Calculated properties

Ca5Mg3 (P4/mmm) by r²SCAN => volume-normalized absorption cross section of a small nanosphere in water (400–700 nm) 47 μm²/μm³, volume-normalized absorption cross section of a small nanosphere in water (700–1350 nm) 4.6 μm²/μm³